DFT results

At the vdW-DF-C09 level, MgZnO₂ (#156) shows a cell volume (4 atoms) of 47.89 Å³.
At the MACE-MPA-0 (machine-learned potential) level, MgCo₇O₈ (#156) (remark: not the ground state) shows a cell volume (16 atoms) of 198.5 Å³ and a volume per atom of 12.41 Å³.